Simulation summary

Formula	Space group	Case	Method	Result
wurtzite ZnO	#186	F–S complex (F$_\text{O}$–S$_\text{O}$)	hybrid DFT (HSE06)	binding energy (F$_\text{O}^{•}$ + S$_\text{O}^{×}$ ⇌ (F$_\text{O}$–S$_\text{O}$)$^{•}$, positive means attraction) 0.04 eV
SrSi	#63	-	DFT (r2SCAN)	Si 3p PDOS per atom integrated over occupied states 3.6; band center ε_3p − E$_{F}$ of occupied Si states -2.42 eV